r2SCAN predicts that Cs2SrSiS4 in I-42m has a volume of 31 Å³ per atom.